First-principles data

DFT (r2SCAN) predicts that InGa₃Al₄Sb₈ (R3m) has a volume of the conventional unit cell (hexagonal axes) of 1438 Å³ and a number of formula units Z of 3. HSE06+D3 gives NaGeP (R3m) a volume of the unit cell (hexagonal axes) of 185.7 Å³, a number of atoms in the cell of 9 and a volume per atom of 20.63 Å³.